| formula | space group | method | result |
|---|---|---|---|
| Ca2Ir2Sn2B | C2/m, monoclinic | r²SCAN | number of electrons in occupied 2p states per B atom 2.5; band center ε_2p − E_F of occupied B states -3.69 eV |
| NaTl3Ga2I6 | C2/m, monoclinic | r2SCAN+rVV10 | number of electrons in occupied 5p states per I atom 5.3; centroid of the occupied I 5p PDOS (E_VBM = 0) -2.09 eV |